Calculated properties

Crystal, Symmetry, Theory, Remark, Result
Ru3Zr2N5, R-3m, DFT-LDA, -, unit-cell volume (hexagonal axes) 300.4 Å³; number of atoms in the cell 30
ZrSnHf2Si4O16, Immm, r2SCAN+D3(BJ)-ATM, -, unit-cell volume (48 atoms) 483.0 Å³
Zr2CN, P4/mmm, GGA-PBE, -, unit-cell volume 50.30 Å³; number of formula units Z 1; volume per atom 12.57 Å³
TiInF6, R-3m, GGA-PBEsol, doubtful, "unit-cell volume (hexagonal axes, Z = 3) 294.2 Å³"
CaZn2As2, P-3m1, GGA-PBE, -, unit-cell volume (5 atoms) 107.1 Å³
Sc16Cu32Ga15N, Im-3m, GGA-PBEsol, -, unit-cell volume 1800 Å³; number of formula units Z 2
MgCdZn2O4, P3m1, CHGNet 0.3.0 (machine-learned potential), -, unit-cell volume 216.2 Å³; number of atoms in the cell 16; volume per atom 13.51 Å³
Ba4RhAg3, R-3m, mBEEF, -, unit-cell volume (hexagonal axes) 783.4 Å³; number of formula units Z 3